Simulation summary

Crystal & Space group & Case & lab value & Method & Remark & Result \\
\hline
tetragonal CGa$_2$NY$_6$ & P4/mmm & (2+2) SL & - & r²SCAN & - & density 5.259 g/cc; mean nearest-neighbour (NN) spacing 2.586 angstrom; lattice parameter along the a axis 4.797 angstrom; unit cell dimension c 19.18 angstrom; N–neighbour distance averaged over the 6 closest atoms 2.391 angstrom; C–neighbour distance averaged over the 6 closest atoms 2.405 angstrom \\
hexagonal Ir$_7$Y$_2$ & P6$_3$/mmc & - & - & r²SCAN & - & density 16.15 g/cc; E$_{compound}$ − E$_{competing}$ phases 39 meV/atom; cohesive energy 6.99 eV/atom; density of states at the Fermi level 0.86 per eV per atom \\
orthorhombic AlAs$_4$GaGeHg & P222 & - & - & r²SCAN & - & density 5.77 g/cc; E$_{compound}$ − E$_{competing}$ phases 78 meV/atom; cohesive energy 3.00 eV/atom \\
monoclinic Ga$_2$S$_4$Se & C2/m & - & - & r2SCAN+D3(BJ) & - & density 3.723 g/cc; mean nearest-neighbour (NN) spacing 2.287 angstrom; lattice parameter along the a axis 11.94 angstrom; unit-cell parameter b 3.617 angstrom; unit cell dimension c 8.811 angstrom; conventional-cell β 125.7 degrees \\
monoclinic Al$_{24}$O$_{40}$Zn$_3$ & Cm & - & - & r²SCAN & - & density 3.92 g/cc; E$_{compound}$ − E$_{competing}$ phases 78 meV/atom; cohesive energy 6.10 eV/atom; density of states at the Fermi level 0.14 per eV per atom \\
cubic CoNbSi & F-43m & - & - & r²SCAN & - & density 6.818 g/cc; mean nearest-neighbour (NN) spacing 2.423 angstrom; lattice parameter along the a axis 5.596 angstrom; mean distance between the niobium site and the 4 closest atoms 2.423 angstrom \\
tetragonal Gd$_5$In$_3$ & I4/mcm & - & - & r²SCAN & - & density 8.04 g/cc \\
tetragonal B$_5$Be$_4$H$_{24}$Li & P-4 & - & - & r²SCAN & - & density 0.55 g/cc; E$_{compound}$ − E$_{competing}$ phases 25 meV/atom; cohesive energy 3.19 eV/atom \\
CoNb8Si2Te8 & Pccm & - & - & r2SCAN+rVV10 & - & density 6.65 g/cc; cohesive energy 5.31 eV/atom; density of states at the Fermi level 0.18 per eV per atom \\
amorphous Si$_{20.3}$Al$_{15.5}$Zr$_4$O$_{36.7}$N$_{23.5}$ & - & - & - & r2SCAN+rVV10 & a learned potential made the glass & density 3.220 g/cc; Young's modulus E 151.771 GPa; average number of nearest neighbors per cation 4.331; average bond length 1.815 angstrom; E$_{form}$ -2.300 eV/atom \\
stannite Cu2ZnSiS4 & I-42m & - & Cu2ZnSiS4 (α, orthorhombic): density = 3.964 g/cm³ (X-ray density) & r²SCAN & - & density 4.05 g/cc; E$_{compound}$ − E$_{competing}$ phases -12 meV/atom; cohesive energy 3.89 eV/atom \\
monoclinic GeIn$_2$Se$_4$ & C2/m & - & - & r2SCAN+rVV10 & - & density 5.89 g/cc; E$_{compound}$ − E$_{competing}$ phases 64 meV/atom; cohesive energy 3.38 eV/atom \\